Formula; Symmetry; Theory; Remark; Result
TiNiSb; F-43m; r2SCAN; -; "cell volume V 206.5 Å³; number of formula units Z 4"
WOsAl; P4/nmm, no. 129; r2SCAN; -; "volume of the unit cell (Z = 2) 87.84 Å³; volume per atom 14.64 Å³"
Mg₂HfTaN₄; P2/m, no. 10; r2SCAN; -; "unit cell volume 86.00 Å³; number of atoms in the cell 8"
Ca4BiTe2Br; I4/mmm; r2SCAN; -; "unit cell volume 516.9 Å³; number of atoms in the cell 16; volume per atom 32.31 Å³"
zinc blende AlN; -; r2SCAN; -; "cell volume V 83.32 Å³; number of formula units Z 4"
Ag₂PbPBr; Cmmm, no. 65; LDA; -; unit cell volume (Z = 2) 231.5 Å³
CaLaCuSe3; P21/m; PET-OMat-S (machine-learned potential); -; "cell volume (Z = 2) 315.4 Å³; volume per atom 26.29 Å³"
AuCd₂AlS₄; I4̄2m, no. 121; PET-OMat-S+D3(BJ) (machine-learned potential); -; "unit cell volume 363.9 Å³; number of formula units Z 2; volume per atom 22.75 Å³"
pyrite-type GeN₂; -; optB88-vdW; -; unit cell volume (Z = 4) 108.6 Å³
half-Heusler ScPtSb; F-43m; PBE; -; "cell volume V 260.5 Å³; number of formula units Z 4"
CaPb₂PuO₆; P2₁/c, no. 14; r2SCAN; -; conventional cell volume (20 atoms) 315.4 Å³
YMnB₄; Pbam, no. 55; PBE; -; "unit cell volume 229.7 Å³; number of atoms in the cell 24"
KNaNdNbO₅; P4/nmm, no. 129; r2SCAN+rVV10; -; "volume of the conventional unit cell 267.7 Å³; number of atoms in the cell 18"
Zn₄B₆O₁₃; I4̄3m, no. 217; r2SCAN; -; "unit cell volume 415.4 Å³; number of formula units Z 2"
AcSn₂Br₇; P2₁, no. 4; r2SCAN+rVV10; -; "volume of the conventional unit cell 634.8 Å³; number of atoms in the cell 20"
Ti₂CO₂; I4̄m2, no. 119; optB88-vdW; -; conventional cell volume (Z = 2) 128.6 Å³
zircon DyVO₄; -; HSE06; -; "cell volume 317.5 Å³; number of formula units Z 4"
RbMnAuTe₂; Cmme, no. 67; r2SCAN+rVV10; -; "volume of the unit cell 635.4 Å³; number of formula units Z 4"
NaV₂O₅; Pmmn, no. 59; r2SCAN+U; -; "cell volume V 194.6 Å³; number of atoms in the cell 16"
Co2Al2Ge; P-3m1; MACE-MPA-0 (machine-learned potential); -; "volume of the unit cell 67.47 Å³; number of atoms in the cell 5"
NaIO₂H₂; Cmcm, no. 63; SevenNet-0 (machine-learned potential); doubtful: it relaxed to a cell whose proportions differ from the given one's by over 8%; "unit cell volume 390.5 Å³; number of formula units Z 4"
Be₃₂TeSe₃₁; P4̄3m, no. 215; r2SCAN; -; "unit cell volume 1114 Å³; number of atoms in the cell 64; volume per atom 17.41 Å³"
InGaO₂; P3m1, no. 156; SevenNet-0 (machine-learned potential); -; "volume of the conventional unit cell 70.94 Å³; number of atoms in the cell 4; volume per atom 17.74 Å³"
CsCl-type VRu; -; r2SCAN; -; "volume of the conventional unit cell 26.92 Å³; number of formula units Z 1"
Zn₃CdSTe₃; R3m, no. 160; Stillinger-Weber (force field); -; "unit cell volume (hexagonal axes) 657.7 Å³; number of atoms in the cell 24"
LaScTa₂O₈; C2, no. 5; MACE-MPA-0 (machine-learned potential); -; unit cell volume (24 atoms) 307.9 Å³
SrBa2NSb; P4/mmm; LDA; -; unit cell volume (Z = 1) 148.2 Å³
Ga₄N₃As; Cm, no. 8; PBEsol; -; "volume of the unit cell 221.3 Å³; number of atoms in the cell 16"
SrTiO₂Se; Pmm2, no. 25; revTPSS; -; unit cell volume (5 atoms) 89.04 Å³
NbC2; P63/mmc; MS-B86bl; -; unit-cell volume (12 atoms) 111.0 Å³
Hf₂PdH₂; I4/mmm, no. 139; r2SCAN; -; "unit-cell volume 124.7 Å³; number of atoms in the cell 10"
Cd₄La₃YPd₈; R3̄m, no. 166; PET-OMat-S (machine-learned potential); -; cell volume (hexagonal axes, Z = 3) 1050 Å³